Computed values

| crystal | symmetry | method | result |
|---|---|---|---|
| LiAg3TiSe4 | P-43m | r²SCAN+rVV10 | electrons per atom (filled shells, Ag 4d) 9.8; band centre from the valence band top (filled shells, Ag 4d) -3.94 eV; electrons per atom (filled shells, Ti 3d) 2.8; band centre from the valence band top (filled shells, Ti 3d) -2.41 eV; electrons per atom (filled shells, Se 4p) 4.8; band centre from the valence band top (filled shells, Se 4p) -2.97 eV |
| K3Be2PaO6 | P-3m1 | r²SCAN | electrons per atom (filled shells, O 2p) 4.9; band centre from the valence band top (filled shells, O 2p) -1.88 eV |